Simulation summary

formula & symmetry & system & method & remark & result & experiment \\
\hline
AGS & No. 156 & uniaxial ε_[112̄0] = +3%, ε⊥ = 0 & LDA & - & theoretical band gap 0.5 eV & unstrained AgGaS2 (chalcopyrite, I-42d): band gap = 2.64 eV \\
In4 O12 Sn3 & No. 1 & - & r2SCAN & signs depend on the cell's orientation & second-harmonic coefficient (d22) 0.12 pm/V; second-harmonic coefficient (d32) 0.09 pm/V; second-harmonic coefficient (d23) -0.03 pm/V; second-harmonic coefficient (d31) -0.01 pm/V & - \\
Cu2 Ga1 Pt1 & No. 123 & - & SCAN & - & volume 13 Å³ per atom & - \\
Mo5 Ta1 & No. 10 & uniaxial ε_[100] = +2%, ε⊥ = 0 & r2SCAN & - & lowest optical phonon at the zone centre (negative if imaginary) 157.0 cm⁻¹ & - \\
Cd1 N1 Sc3 & No. 221 & - & r2SCAN & - & shear modulus 88 GPa; Young's modulus 209 GPa & - \\
Ni6ZnB3 & Cmc21 & - & r2SCAN & - & states at the Fermi level per eV per atom of its element (Ni 3d) 0.41; states at the Fermi level per eV per atom of its element (Zn 3d) 0.012; states at the Fermi level per eV per atom of its element (B 2p) 0.24 & - \\
Al1 C3 Nb4 & No. 194 & - & r2SCAN & - & electron phonon coupling lambda 0.38; three lowest branches share of lambda 14 %; superconducting temperature 0.32 K; superconducting temperature anisotropic 0.40 K; superconducting temperature by McMillan's formula 0.38 K; superconducting temperature by Allen and Dynes formula 0.38 K & - \\
O9 P2 Pb4 & No. 14 & - & r2SCAN & - & mean electron effective mass 1.00 electron masses & - \\
Zr4NiAg & P4/mcc & (101) surface, 8.2 Å film & WC & - & density of states within about 0.2 eV of the Fermi level 1.292 states/eV per atom & - \\
Ge3 O8 Sn1 & No. 71 & neutral Ge vacancy (V_Ge), Wyckoff position 2b (0, 0.5, 0.5), in the Ge-rich limit & r2SCAN & - & change of net moment 0.0 μB & - \\
Pd1 Pt4 Ti1 & No. 65 & - & r2SCAN & - & permittivity at 633 nm (ε1) 0.91; permittivity at 633 nm (ε2) 42 & - \\
δ-gallium(II) selenide & - & Sb incorporated on the Se sublattice (Sb_Se) & the study of a defect (r2SCAN+rVV10, against HSE06's band edges) & - & defect's formation energy in mid-gap, under the growth that favours it 0.64 eV & - \\